First-principles data

r2SCAN with HSE06 band edges predicts that B2 O4 Pd1 [I-42d] has a p-type doping limit above the VBM of -0.24 eV.
r2SCAN+rVV10 with HSE06 band edges predicts that C16H15NO3S2 [P-1] has a p-type doping limit above the VBM of -0.02 eV and an EC − EF at the n-type dopability limit of 1.71 eV.
r2SCAN+rVV10 with HSE06 band edges gives As22 Ba13 Si6 Sn8 [I-42m] a p-type doping limit above the VBM of -0.07 eV and an EC − EF at the n-type dopability limit of -0.11 eV.